DFT results

Calculations on L12 TiCo₃ with PBEsol+DMFT yield a γel of 24.796 mJ/(mol K²).

Calculations on V₂AuC (R3̄m) with PBEsol+DMFT yield a γel of 5.984 mJ/(mol K²).

Calculations on Ti₂Co₅NiAl₄ (I4/mmm) ([001] axis strained uniaxially by +0.5%) with PBEsol+DMFT yield a γel of 31.50 mJ/(mol K²).

With PBEsol+DMFT, we obtain for TaPd (R-3m) a γel of 4.622 mJ/(mol K²).

With PBEsol+DMFT, we obtain for B20 CrGe ([111] axis strained uniaxially by +0.75%) a γel of 13.496 mJ/(mol K²).

With PBEsol+DMFT, we obtain for Ga₂V₂O₇ (010) (C2/m) (4.3-Å-thick slab) a γel of 69.50 mJ/(mol K²).

Calculations on Ru₂O₃ (C2/c) (with the lattice vectors of Nb₂O₃) with PBEsol+DMFT yield a γel of 8.960 mJ/(mol K²).

Calculations on Co₂BiCu₂In (P3m1) with PBEsol+DMFT yield a γel of 20.988 mJ/(mol K²).

With PBEsol+DMFT, we obtain for 1T-TiSe₂ (P3̄m1) ([112̄0] axis strained uniaxially by +1.2%) a γel of 1.638 mJ/(mol K²).

Calculations on PdCo₂PtGe₂ (Amm2) (pressurized to 4.5 GPa) with PBEsol+DMFT yield a γel of 28.368 mJ/(mol K²).

With PBEsol+DMFT, we obtain for ZrNbAl₄ (P6/mmm) a γel of 22.332 mJ/(mol K²).

Calculations on Nb6IrAl (Pm-3) with PBEsol+DMFT yield a γel of 18.592 mJ/(mol K²).

Calculations on NbNi (110) (P4/mmm) (3.8-Å-thick slab) with PBEsol+DMFT yield a γel of 6.864 mJ/(mol K²).

With PBEsol+DMFT, we obtain for VIr3 (Pm-3m) (at 9 GPa) a γel of 5.188 mJ/(mol K²).

With PBEsol+DMFT, we obtain for Gd₆CoTe₂ (P6̄2m) ([0001] axis strained uniaxially by -1%) a γel of 18.162 mJ/(mol K²).

With PBEsol+DMFT, we obtain for Ti₄SnGeAs₂Te₄ (I4̄2m) a γel of 16.72 mJ/(mol K²).

Calculations on Co₂Pt₅Ni₃ (C2/m) with PBEsol+DMFT yield a γel of 109.9 mJ/(mol K²).

Calculations on Ti6Al2O (P-3m1) (at 9 GPa) with PBEsol+DMFT yield a γel of 22.113 mJ/(mol K²).

With PBEsol+DMFT, we obtain for Zr₃Ti₂Ag (P4/mmm) a γel of 20.070 mJ/(mol K²).

Calculations on the (100) surface of BaCoRhGe2 (I-4m2) (6.1 Å film) with PBEsol+DMFT yield a γel of 6.615 mJ/(mol K²).

Calculations on HfTiGa₄Al₆ (I4̄2m) with PBEsol+DMFT yield a γel of 11.04 mJ/(mol K²).

Calculations on Zr₂TiCu (P4/mmm) with PBEsol+DMFT yield a γel of 7.724 mJ/(mol K²).

With PBEsol+DMFT, we obtain for La₂Co₄SiGeN₂ (Amm2) a γel of 48.63 mJ/(mol K²).

With PBEsol+DMFT, we obtain for Mn₃Ir (I4/mmm) (-1.2% equibiaxial strain in (001)) a γel of 31.364 mJ/(mol K²).

Calculations on Nb2GaSb3 (P-4m2) with PBEsol+DMFT yield a γel of 4.326 mJ/(mol K²).

With PBEsol+DMFT, we obtain for Co₄Rh₅Zn (P4/mmm) a γel of 94.08 mJ/(mol K²).

Calculations on Ta₃TiSi₄ (Cmc2₁) with PBEsol+DMFT yield a γel of 11.328 mJ/(mol K²).

With PBEsol+DMFT, we obtain for Fe₃B (Pnma) (-1% equibiaxial strain in (010)) a γel of 40.28 mJ/(mol K²).

Calculations on Ni₇Mg (Fm3̄m) (+0.5% equibiaxial strain in (001)) with PBEsol+DMFT yield a γel of 107.28 mJ/(mol K²).

Calculations on MnSiAl (P4₂/mmc) with PBEsol+DMFT yield a γel of 25.650 mJ/(mol K²).

With PBEsol+DMFT, we obtain for NbPt₆Zn (P4/mmm) a γel of 10.960 mJ/(mol K²).

With PBEsol+DMFT, we obtain for Nb₆InSn (Pm3̄) a γel of 40.688 mJ/(mol K²).